| compound | space group | functional | CIE L* | a* value | yellowness (b*) | C* |
|---|---|---|---|---|---|---|
| ZrScP | No. 189 | DFT (r2SCAN) | 81 | -5 | 19 | 19 |